Computed values

- rhombohedral InIrMg₂O₆ (space group R3, No. 146): r2SCAN meta-GGA volume per atom 11.0 Å³/atom
- TlNdSe2 (space group R-3m), electrons: r2SCAN+SOC Seebeck coefficient at 300 K and a carrier concentration of 1e+18 cm⁻³ -617 μV/K, Seebeck coefficient at 300 K and a carrier concentration of 1e+19 cm⁻³ -419 μV/K, Seebeck coefficient at 300 K and a carrier concentration of 1e+20 cm⁻³ -229 μV/K, Seebeck coefficient at 300 K and a carrier concentration of 1e+21 cm⁻³ -73 μV/K
- tetragonal In₄Pd (space group P4/mmm, No. 123): r2SCAN meta-GGA average Bader volume of Pd 21.6 Å3, average Bader volume of In 25.5 Å3
- monoclinic Bi₂NiO₆Ru (space group P2₁/c, No. 14): HSE06 hybrid DFT theoretical band-gap energy 1.97 eV
- triclinic O₈P₂PbTh (space group P1̄, No. 2): r2SCAN meta-GGA hole effective mass mh* at 8° to the [11̄1̄] axis 1.7 mₑ, mh at 21° to [100] 3.0 mₑ, hole effective mass mh* at 8° to the [011̄] axis 12 mₑ
- triclinic C₃₄H₄₄ (space group P1̄, No. 2): r2SCAN+rVV10 shifted to the HSE06 gap refractive index at 589 nm for light polarized at 31° to b 1.60, refractive index at 589 nm at 15° to the c axis 2.26, n(589 nm) at 46° from the a axis 2.90
- orthorhombic Ru₆SbTi₅ (space group Immm, No. 71): r2SCAN meta-GGA density of states at the Fermi level with spin-orbit coupling 0.24 per eV per atom
- tetragonal AgHfMo (space group P4/nmm, No. 129): r2SCAN meta-GGA number of electrons in occupied 5d states per Hf atom 3.0, occupied Hf 5d band centre relative to EF -2.33 eV, number of electrons in occupied 4d states per Mo atom 5.2, occupied Mo 4d band centre relative to EF -2.31 eV, number of electrons in occupied 4d states per Ag atom 9.7, occupied Ag 4d band centre relative to EF -5.57 eV
- monoclinic Bi₂O₁₀Se₃ (space group C2/c, No. 15): r2SCAN+rVV10 calculated density 6.23 g/cm3, signed distance to the hull of all other phases (positive above) -23 meV atom⁻¹, atomization energy per atom 3.84 eV/atom
- monoclinic ordered Hf₀.₅Zr₀.₅S₃ (space group Pm, No. 6), temperature: 300: Boltzmann equation in r2SCAN+rVV10 average lattice thermal conductivity at 300 K from the Boltzmann transport equation with r2SCAN 11.08 W/m-K, lowest directional κL at 300 K (r2SCAN+vdW) 1.60 W/m-K, highest-to-lowest directional ratio of lattice thermal conductivity κl at 300 K obtained by solving the BTE with r2SCAN force constants 13.42, mode-averaged phonon linewidth normalized by frequency at 300 K in r2SCAN with van der Waals corrections 1.2 %, wave-like tunneling fraction of the lattice thermal conductivity at 300 K from the Boltzmann transport equation with r2SCAN 1.00 %
- monoclinic ordered K₁.₅Na₀.₅WO₄ (space group C2/c, No. 15): r2SCAN meta-GGA conduction-band effective mass at 11° from the a axis 2.2 mₑ, electron mass parallel to the b-axis 2.6 mₑ, electron effective mass in a direction tilted 11 degrees from the perpendicular to the ab plane 4.7 mₑ
- orthorhombic Br₂HgNa₂O (space group Cmcm, No. 63): r2SCAN+rVV10 hole effective mass along the a axis 4.7 mₑ, c-axis hole effective mass 5.0 mₑ, hole effective mass along [010] 5.2 mₑ